## Mn3TeO8 (#12)
r2SCAN+U+rVV10 results
calculated Eg: 0.98 eV